DFT results

Ca5SeS4 [No. 12], Li at the Ca position, site multiplicity 4, Wyckoff letter i, coordinates 0.4, 0, 0.6 | DD-RSH-CAM (remark: further charges may be stable) | (+1/0) thermodynamic transition level above the valence band edge 0.51 eV | donor ionization energy (+1/0) 3.48 eV | acceptor ionization energy (0/-1) 0.61 eV | (0/-1) thermodynamic transition level below the conduction band edge 3.39 eV
YCuAl [No. 189] | DFT (r2SCAN) | TCR at 300 K 0.36 % per K | ρ(77 K) 5.0 μΩ cm | lowest 8 nm nanowire resistivity among the three axes at 300 K 32 μΩ cm | current-weighted carrier mean free path ℓ (300 K) 5.1 nm | Drude scattering time τ at 300 K 9.9 fs | electronic thermal conductivity κe at 300 K estimated using the Wiedemann-Franz law 23 W/(m K)